Computed values

## YMgInAl (Pmmm)
DFT (r2SCAN) results
ΔE_hull: 51 meV atom⁻¹
cohesive energy per atom: 3.38 eV/atom
density of states at the Fermi level: 0.29 per eV per atom
Sommerfeld parameter γ from the bare DOS at EF: 2.68 mJ/(mol K²)
mass per unit volume: 4.73 g/cm^3

## trigonal Zn2PdF6 (P-31m)
DFT (r2SCAN) results
vib. entropy (50 K): 16.2 J/(mol K)
vib. entropy (100 K): 61.2 J/(mol K)
vib. entropy (200 K): 153.9 J/(mol K)
vib. entropy (298 K): 226.8 J/(mol K)
vib. entropy (600 K): 372.6 J/(mol K)
vib. entropy (1000 K): 484.2 J/(mol K)

## tetragonal PdAu5Sn8 (I-4)
DFT (r2SCAN) results
ΔE_hull: 142 meV atom⁻¹
cohesive energy per atom: 3.41 eV/atom
density of states at the Fermi level: 0.38 per eV per atom
Sommerfeld parameter γ from the bare DOS at EF: 12.5 mJ/(mol K²)
mass per unit volume: 10.53 g/cm^3
formation enthalpy with spin-orbit coupling: -0.027 eV/atom

## tetragonal Ba2PdIn7 (P-4m2)
DFT (r2SCAN) results
ΔE_hull: 50 meV atom⁻¹
cohesive energy per atom: 3.02 eV/atom
density of states at the Fermi level: 0.45 per eV per atom
Sommerfeld parameter γ from the bare DOS at EF: 10.5 mJ/(mol K²)
mass per unit volume: 6.85 g/cm^3

## monoclinic Ca2YAgSe4 (P2/m)
r²SCAN+rVV10 results
isochoric molar heat capacity at 50 K: 80.0 J/(mol K)
isochoric molar heat capacity at 100 K: 146.4 J/(mol K)
isochoric molar heat capacity at 200 K: 183.2 J/(mol K)
isochoric molar heat capacity at 298 K: 192.0 J/(mol K)
isochoric molar heat capacity at 600 K: 197.6 J/(mol K)
isochoric molar heat capacity at 1000 K: 199.2 J/(mol K)

## hexagonal Mg3Au (P63/mmc)
DFT (r2SCAN) results
ΔE_hull: 19 meV atom⁻¹
cohesive energy per atom: 2.55 eV/atom
density of states at the Fermi level: 0.27 per eV per atom
Sommerfeld parameter γ from the bare DOS at EF: 2.60 mJ/(mol K²)
mass per unit volume: 5.60 g/cm^3
formation enthalpy with spin-orbit coupling: -0.437 eV/atom

## monoclinic MnRhSi2 (P21), in the MnCoSi2 lattice
PBEsol+DMFT results
electronic heat capacity coefficient: 7.580 mJ/(mol K²)

## rhombohedral Fe3Co3Si2 (R3m)
DFT (r2SCAN) results
heat capacity at constant pressure (T = 300 K): 178.4 J/(mol K)
mass-specific heat capacity at 300 K: 0.445 J/(g K)
molar electronic heat capacity Ce: 0.8 J/(mol K)

## Co2Rh3 (C2/m)
DFT (r2SCAN) results
ΔE_hull: 57 meV atom⁻¹
cohesive energy per atom: 5.12 eV/atom
density of states at the Fermi level: 1.12 per eV per atom
Sommerfeld parameter γ from the bare DOS at EF: 13.15 mJ/(mol K²)
mass per unit volume: 11.02 g/cm^3

## Ho3Ni6Al2 (Im-3m)
DFT (r2SCAN) results
ΔE_hull: 0.0 meV atom⁻¹
density of states at the Fermi level: 0.53 per eV per atom
Sommerfeld parameter γ from the bare DOS at EF: 13.8 mJ/(mol K²)
mass per unit volume: 8.71 g/cm^3

## rhombohedral ZnMnCr2O6 (R3)
r²SCAN+U results
vib. entropy (50 K): 4 J/(mol K)
vib. entropy (100 K): 25 J/(mol K)
vib. entropy (200 K): 87 J/(mol K)
vib. entropy (298 K): 150 J/(mol K)
vib. entropy (600 K): 295 J/(mol K)
vib. entropy (1000 K): 416 J/(mol K)

## Zr2CoCuZn (P21/m)
DFT (r2SCAN) results
ΔE_hull: 92 meV atom⁻¹
cohesive energy per atom: 4.50 eV/atom
density of states at the Fermi level: 0.70 per eV per atom
Sommerfeld parameter γ from the bare DOS at EF: 8.25 mJ/(mol K²)
mass per unit volume: 7.57 g/cm^3